Compound; Space group; Functional; Result
tetragonal RbU2O5F; P4/mmm, tetragonal; r2SCAN+U; U spin moment magnitude (with SOC) 0.86 μB
RaMn(PO4)2; C2/m; r2SCAN+U; Mn spin moment magnitude (with SOC) 2.55 μB
YFe4Sb12; Im-3; r2SCAN; Fe spin moment magnitude (with SOC) 1.29 μB
monoclinic RbNpSnTe3; P2_1/m, monoclinic; r2SCAN+rVV10; "Np spin moment magnitude (with SOC) 3.70 μB; total ms (with SOC) 3.88 μB per formula unit"
orthorhombic WMnAs2; Pmn2_1, orthorhombic; r2SCAN; "Mn spin moment magnitude (with SOC) 3.36 μB; total ms (with SOC) 3.11 μB per formula unit"
monoclinic MnAsTe; P2_1/c, monoclinic; r2SCAN; "Mn spin moment magnitude (with SOC) 3.98 μB; As spin moment magnitude (with SOC) 0.16 μB; total ms (with SOC) 4.00 μB per formula unit"
Tl2MgNiF6; Fm-3m; r2SCAN+U; Ni spin moment magnitude (with SOC) 1.77 μB
hexagonal Ti2IrAl3; P6_3/mmc, hexagonal; r2SCAN; "Ti spin moment magnitude (with SOC) 0.88 μB; total ms (with SOC) 2.25 μB per formula unit"